First-principles data

We ran r2SCAN on FrBi4F13 (space group I-4) and found that its Fr-site Vzz is -30.9 ×10²¹ V/m², its Fr quadrupolar asymmetry parameter ηQ is 0.00, its Bi-site Vzz is -36.7 ×10²¹ V/m², its Bi quadrupolar asymmetry parameter ηQ is 0.32, its absolute value of the nuclear quadrupole coupling constant of bismuth is 374 MHz and its highest-frequency Bi NQR line is 61.9 MHz. We ran r2SCAN on La2IrCuAs2O2 (space group P-4m2) and found that its closest La–O contact distance is 2.39 Å, its closest Cu–As contact distance is 2.44 Å and its closest Ir–As contact distance is 2.44 Å.